First-principles data

Q: What does DFT (r2SCAN) give for tetragonal Cd₂GeSiAs₄ in I-42m, no. 121?
A: The unit cell volume is 395.3 Å³, the number of formula units Z is 2 and the volume per atom is 24.71 Å³.

Task: estimate the DFT (PBEsol) result for rhombohedral Li₃Al₂ in R-3m, no. 166.
Answer: unit cell volume (hexagonal axes, Z = 3) 238.0 Å³

Q: What does DFT (LDA) give for monoclinic NaAlSe₂S in Cm, no. 8?
A: The unit cell volume (10 atoms) is 224.3 Å³.

Q: What does DFT (LDA) give for trigonal InYAl₂N₄ in P3m1, no. 156?
A: The unit cell volume is 105.2 Å³ and the number of atoms in the cell is 8.

Task: estimate the MACE-MPA-0 (machine-learned potential) result for fluorite-type PtGa2 in Fm-3m.
Answer: unit cell volume 216.9 Å³, number of formula units Z 4 and volume per atom 18.07 Å³

Task: estimate the DFT (LDA) result for rhombohedral ZrTiC in R3m, no. 160.
Answer: unit cell volume (hexagonal axes) 129.8 Å³ and number of formula units Z 3

Task: estimate the DFT (LDA) result for rhombohedral SrNiCl₆ in R-3m, no. 166.
Answer: unit cell volume (hexagonal axes, Z = 3) 503.8 Å³

Q: What does r2SCAN+D3(BJ)-ATM give for trigonal RbKSSe in P3m1, no. 156?
A: The unit cell volume is 136.2 Å³ and the number of atoms in the cell is 4.